First-principles data

## MoTaN (space group P4/nmm)
r2SCAN results
density of states within about 0.2 eV of the Fermi energy: 0.475 states/eV per atom
direction-averaged Drude plasma frequency: 4.388 eV
bare in-plane plasma frequency ωp,ab: 4.957 eV
Drude plasma energy ħω_p along the c axis: 2.938 eV
direction-averaged ρλ: 12.58 10⁻¹⁶ Ω m²
resistivity–mean free path product in the basal plane: 10.19 10⁻¹⁶ Ω m²

## AlSnSbTe4 (space group R3m)
HSE06 results
density of states within about 0.2 eV of the Fermi energy: 0.047 states/eV per atom

## Hf2Rh (space group I4/mmm)
WC results
density of states within about 0.2 eV of the Fermi energy: 0.738 states/eV per atom
average band velocity magnitude at EF: 3.633 10⁵ m/s

## Co2ZrGe2(100) (space group I4/mmm), d_slab = 7.5 Å
HISS+SOC results
remark: doubtful: the cells may be in different spin or electronic states, so their differences needn't come from the stated change
density of states within about 0.2 eV of the Fermi energy: 0.425 states/eV per atom

## Mo2RhNi(100) (space group I4/mmm), d_slab = 7.5 Å
LDA results
density of states within about 0.2 eV of the Fermi energy: 0.986 states/eV per atom

## Ir2Co3PtAl2 (space group Pmmm), (001) plane strained biaxially by -1%
r2SCAN results
density of states within about 0.2 eV of the Fermi energy: 0.492 states/eV per atom
spin polarization around the Fermi energy: -38.78 %
maximum spin magnetic moment on a single atom: 1.972 μB
ΔE vs. the undeformed cell: 2.507 meV atom⁻¹
average of the two in-plane principal stresses (tension taken as positive): -2.979 GPa

## WRu2Cu (space group Fm-3m)
PBEsol results
density of states within about 0.2 eV of the Fermi energy: 1.067 states/eV per atom
average band velocity magnitude at EF: 3.146 10⁵ m/s
Voigt–Reuss–Hill shear modulus: 78.78 GPa
polycrystalline Young's modulus (Hill): 216.9 GPa
C11: 328.4 GPa
C12: 275.5 GPa

## MgLaPd4In2 (space group R-3m)
LDA (VWN) results
density of states within about 0.2 eV of the Fermi energy: 0.466 states/eV per atom